| Formula | Symmetry | Functional | Result |
|---|---|---|---|
| Rb3Ag2F6 | I4/mmm, no. 139 | r2SCAN meta-GGA | nearest-neighbour Ag–F distance 2.18 angstrom; nearest-neighbour Rb–F distance 2.69 angstrom |
| Ra3V2Se8 | R-3m, no. 166 | r²SCAN+rVV10 | nearest-neighbour V–Se distance 2.25 angstrom; nearest-neighbour Ra–Se distance 3.26 angstrom |